First-principles data

r2SCAN meta-GGA run on Ta3SiN4 (Pm-3m) finished: total magnetic moment per formula unit = 0.00 μB
DFT (PBEsol) run on Cs2Ti2Te3Se (P1) (remark: another spin order may be lower) finished: total magnetic moment per formula unit = 2.0 μB
r2SCAN+rVV10 run on HgCu2SiTe3Se (Cm) finished: total magnetic moment per formula unit = 0.00 μB
HSE06 hybrid DFT run on Ni8Pd6PtFe (Cmmm) (remark: another spin order may be lower) finished: total magnetic moment per formula unit = 14.23 μB